Calculated properties

r2SCAN+rVV10 with dielectric-dependent hybrid r2SCAN band edges gives a film of tetragonal Si3Ge(112) [diamond structure (110)] on tetragonal AlInP2(100) [zincblende (110)], fit 2 (remark: not checked against measurements) a valence band offset (Si3Ge relative to AlInP2) of 0.89 eV and a conduction band offset (Si3Ge relative to AlInP2) of -0.68 eV. r2SCAN with HSE06 band edges gives a Tb-on-Ti antisite defect in Ti2Tb2O5S2 (#139) (remark: 4f levels left out) an acceptor ionization energy (0/1-) of 0.01 eV and a transition level ε(0/1-) measured down from the CBM of 1.89 eV. LC-ωPBE predicts that Sn2ZnSr2OS6 (#113) (at the r2SCAN geometry) has a calculated band gap of 8.18 eV. In the lab, Sn2ZnSr2OS6 (P-421m) shows a band gap of 3.52 eV (tetragonal). r2SCAN meta-GGA gives Ta5WC3 (P3m1) a density of 15.30 g/cm^3, an energy above the convex hull of competing phases of 41 meV atom⁻¹, a cohesive energy (E_coh) of 8.43 eV/atom and a density of states at the Fermi level of 0.24 per eV per atom. r2SCAN meta-GGA predicts that MgCa3O4 (#65) has an occupation n_2p per O atom of 5.4 and a centre of gravity of the occupied O 2p states with respect to the top of the valence band of -1.24 eV. GGA-PBEsol gives RbNbI2Cl4 (P-1) a mean I NN distance of 2.757 Å. r2SCAN meta-GGA gives the (3 3 1) face of Sn2Ca6NH (#225) (remark: may be polar) a surface energy per unit area of 0.93 J m-2. HSE06 hybrid DFT predicts that Li2NiGe3O8 (P4332) has a calculated band gap of 4.86 eV. r2SCAN+rVV10 predicts that Hg3CsCl7 (#12) has a formation energy relative to the convex hull of 22 meV atom⁻¹, a cohesive energy (E_coh) of 2.24 eV/atom, a density of 5.36 g/cm^3 and a DFT+SOC formation energy of -1.123 eV/atom. HSE06 hybrid DFT predicts that RuIrPd (P3m1) (remark: doubtful: it includes the strain energy of another functional's geometry) has a formation enthalpy of 0.02 eV/atom. MACE-MPA-0 (machine-learned potential) predicts that ZnPbSSe (#8) has a bulk modulus K of 20 GPa. r2SCAN meta-GGA predicts that NaBaP3O9 (P212121) has an occupation n_5p per Ba atom of 6.0, a centre of gravity of the occupied Ba 5p states with respect to the top of the valence band of -9.56 eV, an occupation n_3p per P atom of 1.2, a centre of gravity of the occupied P 3p states with respect to the top of the valence band of -5.30 eV, an occupation n_2p per O atom of 5.0 and a centre of gravity of the occupied O 2p states with respect to the top of the valence band of -2.53 eV. r2SCAN meta-GGA predicts that Ba2Pt3Ga5 (Ibam) has a formation enthalpy of -0.79 eV/atom. r2SCAN+rVV10 gives In2TlRbBr4 (#10) a volume of 36.7 Å^3/atom. rVV10 predicts that tin tetrafluoride (#15) (1 GPa) (remark: without LO-TO splitting) has a maximum zone-center phonon frequency (no LO-TO splitting) of 502 cm⁻¹. r2SCAN + spin-orbit coupling gives SnCdSb2 (#122) (remark: The undoped crystal's own electrons and holes change the coefficient by 10 μV/K or more up to 10¹⁹ per cm³ at 300 K, up to 10¹⁹ at 600 K and up to 10²⁰ at 900 K, and the second set's often at heavier doping and lower temperature too. Those values, of which some even have their sign reversed, hang on the gap, and on giving electrons and holes the same relaxation time. r2SCAN usually makes a gap too narrow) a σ/τ at zero doping and T = 300 K of 0.39 ×10¹⁸ per Ω m s, a σ/τ at zero doping and T = 600 K of 1.2 ×10¹⁸ per Ω m s and a σ/τ at zero doping and T = 900 K of 2.7 ×10¹⁸ per Ω m s. r2SCAN+rVV10 gives amorphous 37.9B2O3–62.1SiO2 (mol%) (remark: a learned potential made the glass) a density of 2.035 g/cm^3, a Young's modulus E of 37.180 GPa, a mean coordination of the cations of 3.459, an average bond distance of 1.498 Å and an energy of formation ΔEf of -2.738 eV/atom. r2SCAN meta-GGA predicts that the (2 1 1) face of B2 strontium sulphide (top layer SrS, then SrS) has a calculated Eg(surface) of 2.21 eV. r2SCAN+rVV10 predicts that a-Ge21S61Te18 (remark: a learned potential made the glass) has a density of 3.27 g/cm^3. r2SCAN+rVV10 predicts that BiPdTi2 (#164) has a maximum local spin magnetic moment μ_spin within a sphere of 0.82 μ_B. r2SCAN+rVV10 with HSE06 band edges predicts that a HfS2/In2Se3-oct van der Waals heterostructure (remark: this method failed a lab check: barrier for holes) has a valence band offset (In2Se3-oct relative to HfS2) of -0.037 eV. r2SCAN meta-GGA gives Ca2KCs3F9 (#164) a magnetisation μ0M of 0.038 T and a spin polarisation P(EF) of -100 %. r2SCAN+rVV10 predicts that PbTlO2Br (#11) has a formation energy relative to the convex hull of 41 meV atom⁻¹, a cohesive energy (E_coh) of 3.51 eV/atom, a density of 8.26 g/cm^3 and a DFT+SOC formation energy of -0.913 eV/atom. SevenNet-l3i5 (machine-learned potential) gives RuPd2NiSi4 (Pm) a bulk modulus K of 168 GPa.